Simulation summary

CuAgIn (Ima2, orthorhombic) | DFT (r2SCAN) | resistivity times mean free path along worst axis: 23.2 ×10⁻¹⁶ Ω m²